W2Ir2PO9 in No. 1 (dopants on nearby sites) was studied in r²SCAN, where its shortest P···P pair distance d_min equals 2.176 Å.